Formula & Symmetry & Theory & Result \\
\hline
selenium dioxide (SeO₂) & P1 & optB88-vdW & conventional cell volume (Z = 2) 97.06 Å³ \\
RbLiPbF₆ & P3̄1c & r2SCAN+rVV10 & conventional cell volume 308.5 Å³; number of atoms in the cell 18; volume per atom 17.14 Å³ \\
Ta₉Ir & C2/m & DFT-PBEsol & conventional cell volume (Z = 2) 343.5 Å³ \\
CsBeBr3 & Cmc21 & DFT-PBEsol & conventional cell volume (Z = 4) 656.1 Å³; volume per atom 32.80 Å³ \\
Co2WGa & P4/mmm & DFT-r2SCAN & conventional cell volume (4 atoms) 50.12 Å³ \\
lithium ozonide (LiO₃) & Imm2 & DFT-r2SCAN & conventional cell volume 78.24 Å³; number of formula units Z 2 \\
Sr₂Ag & I4/mcm & DFT-PBEsol & conventional cell volume (Z = 4) 433.3 Å³ \\
Pt₂NiCd & C2/m & DFT-PBE & conventional cell volume (8 atoms) 122.9 Å³ \\
Th2Ag & I4/mcm & SevenNet-l3i5 (machine-learned potential) & conventional cell volume 339.8 Å³; number of formula units Z 4 \\
SiGe & Ama2 & DFT-r2SCAN & conventional cell volume 341.4 Å³; number of formula units Z 8 \\
Nb₂ZnC & P6₃/mmc & DFT-HSE06 & conventional cell volume 115.8 Å³; number of formula units Z 2 \\
PbZnSeTe & R3m & DFT-PBEsol & conventional cell volume (hexagonal axes) 386.8 Å³; number of formula units Z 3; volume per atom 32.23 Å³ \\
Ti₃SiN & Cmcm & DFT (LDA) & conventional cell volume 249.2 Å³; number of atoms in the cell 20 \\
Ca₄Fe₂O₇ & Cmce & PBE+U & conventional cell volume (52 atoms) 675.0 Å³ \\
AuCu₂Li & I4̄m2 & vdW-DF3-opt1 & conventional cell volume 103.9 Å³; number of atoms in the cell 8 \\
Mg4Zr5Zn & P4mm & DFT-r2SCAN & conventional cell volume 219.1 Å³; number of atoms in the cell 10 \\
NbAl₅ & R32 & DFT-PBEsol & conventional cell volume (hexagonal axes, Z = 3) 288.9 Å³ \\
Al₃PAs₂ & Imm2 & DFT-PBE & conventional cell volume (12 atoms) 271.8 Å³ \\
CuAlSiSe₄ & I4̄ & PET-OMat-S (machine-learned potential) & conventional cell volume (Z = 2) 325.7 Å³ \\
tantalum monoxide (TaO) & R3̄m & DFT-HSE06 & conventional cell volume (hexagonal axes) 65.26 Å³; number of formula units Z 3 \\
WPt₄Al₃ & P4/mmm & r2SCAN+SOC & conventional cell volume (8 atoms) 116.2 Å³ \\
GaAl3N2As2 & Cmm2 & rSCAN & conventional cell volume (16 atoms) 252.9 Å³ \\
Al₂PAs & P3m1 & PET-OMat-S (machine-learned potential) & conventional cell volume (12 atoms) 266.0 Å³ \\
WRe₂O₉ & P4/mmm & MACE-MPA-0 (machine-learned potential) & conventional cell volume (Z = 1) 166.5 Å³; volume per atom 13.88 Å³ \\